## monolayer HfS2 in contact with VS2
r²SCAN+rVV10 with HSE06 band edges results
remark: this method failed a lab check: a barrier's change between two contacts, against spectra
electron barrier height: 0.734 eV
hole barrier height: 1.32 eV

## Ge0.29Si0.32Se0.39 glass
r²SCAN+rVV10 results
remark: a learned potential made the glass
average BEC of Ge: 0.89 e
average BEC of Se: -1.65 e
average BEC of Si: 1.18 e

## Ba2MnF6 in No. 164
r²SCAN+U results
highest spin moment in any atom-centred sphere: 4.24 μ_B

## Cu2VO3(PO4) in No. 8
r²SCAN and HSE06 results
maximum longitudinal piezoelectric modulus e: 0.56 C m⁻²
absolute hydrostatic piezoelectric constant dh: 6.8 pC/N
maximum thickness-mode electromechanical coupling coefficient k_t²: 2.1 %
highest transverse thin-film piezoelectric coefficient e31,f: 0.58 C m⁻²
largest energy harvesting figure of merit e31,f²/ε: 4.0 GPa

## scandium oxyorthosilicate (Sc2SiO5) in No. 141
HSE06+BSE results
EB of the lowest-lying direct exciton: 0.740 eV
spectral position of the lowest-energy bright exciton: 3.879 eV
589 nm refractive index with excitonic contributions included: 1.888
experiment: Sc2SiO5 (monoclinic C2/c): refractive index 1.84 (single crystal, middle principal value)

## MgSbS2Cl in No. 12
r²SCAN+rVV10 results
theoretical lowest direct bandgap: 2.37 eV
theoretical band gap including spin-orbit coupling: 2.24 eV

## R-niobium(V) oxide, valence-band holes
HSE06 + SOC results
Seebeck coefficient S at T = 600 K and doping concentration 1e+18 cm⁻³: 770 μV K⁻¹
Seebeck coefficient S at T = 600 K and doping concentration 1e+19 cm⁻³: 572 μV K⁻¹
Seebeck coefficient S at T = 600 K and doping concentration 1e+20 cm⁻³: 375 μV K⁻¹
Seebeck coefficient S at T = 600 K and doping concentration 1e+21 cm⁻³: 191 μV K⁻¹

## MgZn2Ti3O8 in C2/m
r²SCAN+U results
stiffness matrix element C11: 252 GPa
stiffness matrix element C12: 112 GPa
stiffness matrix element C13: 120 GPa
stiffness matrix element C22: 322 GPa
stiffness matrix element C23: 113 GPa
stiffness matrix element C33: 296 GPa

## CsHgSbCl6 in P312
G0W0+BSE results
EB of the lowest-lying direct exciton: 1.296 eV
spectral position of the lowest-energy bright exciton: 3.618 eV
589 nm refractive index with excitonic contributions included: 1.849

## InPbIO6 in No. 149
r2SCAN results
Debye temperature from elastic constants: 319.2 K

## RbTi2Cl7 in P21/m
r²SCAN+U+rVV10 results
mean Ti spin magnetic moment including the spin polarization it induces: 1 μ_B

## In6N3PAs2 in No. 157, at a pressure of 6 GPa
PET-MAD-S 1.6 (machine-learned potential) results
lowest zone-center optical phonon frequency (negative if imaginary): 60.28 cm-1

## FrInO2 in I-42d, -2% uniaxial strain along [100]
DD-r²SCANH results
theoretical Eg (direct): 4.359 eV

## CuC4ONH7Cl in No. 12
r²SCAN+rVV10 shifted to the HSE06 gap results
direct optical absorption onset E_onset at 1 μm⁻¹: 4.37 eV
theoretical absorption onset energy minus bandgap: 0.23 eV
direct optical absorption onset E_onset at 10 μm⁻¹: 4.64 eV
absorption coefficient at 589 nm from direct transitions: 0.00 per μm
maximum theoretical PV efficiency for a 0.5-micrometer-thick absorber (direct absorption only): 0.0 %

## EuMg2Bi2 in P-3m1
r²SCAN+rVV10 results
average electron effective mass: 0.31 m₀

## Hf3VCo4Si4 in No. 6
PBEsol results
V/N: 13.4 Å^3/atom